r2SCAN+rVV10 with HSE06 band edges run on 1L-BiOBr on a Bi(0001) electrode (remark: this method failed a lab check: a barrier's change between two contacts, against spectra) finished: hole barrier = 3.42 eV